DFT results

| formula | space group | theory | remark | result |
|---|---|---|---|---|
| ZrSc₃N | Pm3̄m | r2SCAN | - | magnetic moment 0.00 μB per formula unit |
| VCoO₃ | P1̄ | r2SCAN+U | - | net magnetic moment per formula unit 0.00 μB |
| Ca(HSeO₃)₂·H₂O | P1̄ | r2SCAN+rVV10 | - | total magnetic moment per formula unit 0.00 μB |
| BaMnPuO6 | P-31c | r2SCAN+U | - | magnetic moment 5.00 μB/formula unit |
| Nb₃KS₆ | P6̄m2 | r2SCAN | the magnetic order is undecided | net magnetic moment 0.94 μB per formula unit |
| PaEuAs₂ | R3̄m | r2SCAN+rVV10 | - | total magnetic moment 0.00 μB/formula unit |
| MgMnCr2Se6 | R3 | r2SCAN | - | magnetic moment per formula unit 9.0 μB |
| ScLa₃S | P4/nmm | r2SCAN+rVV10 | the magnetic order is undecided | net moment 0.57 μB/formula unit |